tetragonal Hf5PdRh4 (space group P4/mmm) was studied in DFT (r2SCAN), where its volume of the conventional unit cell (Z = 1) equals 174.2 Å³.